First-principles data

We ran r2SCAN on Hf3Rh2Sn3 (P-62m) and found that its states at the Fermi level per eV per atom of its element (Hf 5d) is 0.62, its states at the Fermi level per eV per atom of its element (Rh 4d) is 0.44, its states at the Fermi level per eV per atom of its element (Sn 5s) is 0.041 and its states at the Fermi level per eV per atom of its element (Sn 5p) is 0.20.